Simulation summary

formula  space group  theory  optical birefringence  refractive index n
PbIBr  Pnma  r2SCAN, of the electrons alone  0.206  2.539
orthorhombic Bi(CO₃)(OH)  P2₁2₁2₁  HSE06, of the electrons alone, at long wavelengths  0.224  1.868
rhombohedral Bi₂TeSeS  R3m  r2SCAN, of the electrons alone, at long wavelengths  0.971  4.067
monoclinic BeThO₃  P2₁/m  r2SCAN, of the electrons alone  0.060  2.011
rhombohedral Zn₃WO₆  R3  HSE06, of the electrons alone, at long wavelengths  0.062  2.104
monoclinic calcium chlorite  C2/m  r2SCAN, of the electrons alone, at long wavelengths  0.350  1.806
orthorhombic K₂AgVSe₄  Fddd  r2SCAN, of the electrons alone, at long wavelengths  0.337  2.343
monoclinic Ti₂O₃(CNO)₂  C2/m  r2SCAN, of the electrons alone, at long wavelengths  0.386  2.192